r²SCAN predicts that CuRhTa [Ama2, #40] has an E above hull of 38 meV per atom, a crystal binding energy relative to isolated atoms of 6.08 eV/atom, a density of states at the Fermi level of 0.41 per eV per atom, a bare linear specific-heat coefficient γ$_b$ of 2.94 mJ/(mol K²), a D$_{calc}$ of 13.24 g/cm3 and an energy of formation including the spin-orbit interaction of -0.324 eV/atom.
r²SCAN+rVV10 gives PtPd$_2$Se$_6$ [C2/m, #12] an E above hull of 30 meV per atom, a crystal binding energy relative to isolated atoms of 3.80 eV/atom, a density of states at the Fermi level of 0.11 per eV per atom, a bare linear specific-heat coefficient γ$_b$ of 2.43 mJ/(mol K²), a D$_{calc}$ of 7.29 g/cm3 and an energy of formation including the spin-orbit interaction of -0.329 eV/atom.
r²SCAN predicts that RuCa$_2$Ge$_2$ [C2/m, #12] has an E above hull of 36 meV per atom, a crystal binding energy relative to isolated atoms of 4.27 eV/atom, a density of states at the Fermi level of 0.54 per eV per atom, a bare linear specific-heat coefficient γ$_b$ of 6.35 mJ/(mol K²) and a D$_{calc}$ of 5.01 g/cm3.
r²SCAN gives Al$_2$NbHf [P4/mmm, #123] an E above hull of 90 meV per atom, a crystal binding energy relative to isolated atoms of 5.37 eV/atom, a density of states at the Fermi level of 0.49 per eV per atom, a bare linear specific-heat coefficient γ$_b$ of 4.56 mJ/(mol K²), a D$_{calc}$ of 7.68 g/cm3 and an energy of formation including the spin-orbit interaction of -0.382 eV/atom.
r²SCAN+rVV10 gives Bi$_2$GaIn$_5$ [Pbam, #55] an E above hull of 89 meV per atom, a crystal binding energy relative to isolated atoms of 2.60 eV/atom, a density of states at the Fermi level of 0.47 per eV per atom, a bare linear specific-heat coefficient γ$_b$ of 8.80 mJ/(mol K²), a D$_{calc}$ of 8.28 g/cm3 and an energy of formation including the spin-orbit interaction of 0.071 eV/atom.
GGA-PBEsol gives YCu2Sn [Fm-3m] a lowest optical phonon frequency at Γ (imaginary shown as negative) of 114.1 1/cm, an α$_V$/3 (300 K) of 17.01 ×10⁻⁶ K⁻¹, a Grüneisen coefficient at a temperature of 300 K of 2.195, a C$_p$(300 K) of 100.60 J/(mol K) and a S_298.15 of 162.84 J/(mol K).
PBEsol+DMFT gives a (0001) film of AgRu$_2$Y$_4$ (≈8-Å-thick layer, indices in the ordered crystal's lattice basis) an electronic specific heat coefficient C$_{el}$/T of 8.484 mJ/(mol K²).
r²SCAN, harmonic gives LaRh3Sb2 [Pnma] (element: Sb) an edge wavenumber ratio ν$_{high}$/ν$_{low}$ for the first gap in the r2SCAN lattice vibration spectrum (1 in the absence of a gap) of 1.05, a r2SCAN-calculated energy of zero-point motion of 23.3 meV per atom, a phonon entropy at 298 K calculated with r2SCAN of 246.6 J/(mol K), a mean vibration frequency of antimony atoms with the r²SCAN meta-GGA of 146 1/cm, an average force constant of the Sb atoms from the r2SCAN meta-GGA of 181 N/m and a square root of the one-axis MSD of antimony atoms at 0 K calculated with the r²SCAN functional of 0.0362 angstrom.
r²SCAN gives Zn$_4$PdCa$_2$Ge$_3$ [P$\bar{4}$m2, #115] an E above hull of 55 meV per atom, a crystal binding energy relative to isolated atoms of 3.03 eV/atom, a density of states at the Fermi level of 0.29 per eV per atom, a bare linear specific-heat coefficient γ$_b$ of 6.9 mJ/(mol K²) and a D$_{calc}$ of 5.95 g/cm3.
GGA-PBEsol predicts that Sn$_3$C$_5$ [P$\bar{4}$3m, #215] has an α$_V$/3 (300 K) of 5.468 ×10⁻⁶ K⁻¹, a Grüneisen coefficient at a temperature of 300 K of 1.197, a C$_p$(300 K) of 142.80 J/(mol K) and a S_298.15 of 140.64 J/(mol K).
r²SCAN predicts that ScPS [P4/nmm] has an E above hull of 45 meV per atom, a crystal binding energy relative to isolated atoms of 5.01 eV/atom, a density of states at the Fermi level of 0.09 per eV per atom, a bare linear specific-heat coefficient γ$_b$ of 0.63 mJ/(mol K²) and a D$_{calc}$ of 3.59 g/cm3.
r²SCAN predicts that AuPd$_5$Sc$_2$ [Pbam, #55] has an E above hull of 0.0 meV per atom, a crystal binding energy relative to isolated atoms of 4.89 eV/atom, a density of states at the Fermi level of 0.22 per eV per atom, a bare linear specific-heat coefficient γ$_b$ of 4.16 mJ/(mol K²), a D$_{calc}$ of 10.66 g/cm3 and an energy of formation including the spin-orbit interaction of -0.898 eV/atom.
PBEsol+DMFT gives Ta3MoAl2C2 [P3m1] an electronic specific heat coefficient C$_{el}$/T of 5.992 mJ/(mol K²).
first-order quasi-harmonic phonons in HSE06 (with r²SCAN's k-mesh correction) gives ScLa$_3$O$_6$ [R$\bar{3}$, #148] a HSE06 bulk modulus (Reuss average) at 300 K of 126.2 GPa, a HSE06 mean CLTE, 300 K to 1000 K of 8.8 ×10⁻⁶ K⁻¹, a mean linear thermal expansivity α$_V$/3 at 300 K from HSE06 of 7.8 ×10⁻⁶ K⁻¹, an average Grüneisen parameter at 300 K (HSE06) of 1.42, a constant-pressure heat capacity C$_p$ at 300 K (HSE06) of 213 J/(mol K) and a thermal pressure coefficient γ$_V$ at 300 K calculated with HSE06 of 3.01 MPa/K.
r²SCAN predicts that Ir5BeGa4 [P4/mmm] has an E above hull of 2 meV per atom, a crystal binding energy relative to isolated atoms of 5.56 eV/atom, a density of states at the Fermi level of 0.15 per eV per atom, a bare linear specific-heat coefficient γ$_b$ of 3.5 mJ/(mol K²), a D$_{calc}$ of 15.66 g/cm3 and an energy of formation including the spin-orbit interaction of -0.458 eV/atom.
r²SCAN+rVV10 gives In$_4$CuAg$_3$Te$_8$ [P$\bar{4}$, #81] a constant-volume heat capacity at 50 K of 205 J/(mol K), a constant-volume heat capacity at 100 K of 320 J/(mol K), a constant-volume heat capacity at 200 K of 376 J/(mol K), a constant-volume heat capacity at 298 K of 389 J/(mol K), a constant-volume heat capacity at 600 K of 397 J/(mol K) and a constant-volume heat capacity at 1000 K of 398 J/(mol K).